According to HSE06, Fe3Ir2PdNi6 (Pmm2) (remark: doubtful) has a cell volume (Z = 1) of 147.7 Å³.

According to SevenNet-0 (machine-learned potential), Ba2 O6 Pb1 Zr1 (P4/mmm) has a unit cell volume of 159.3 Å³ and a number of formula units Z of 1.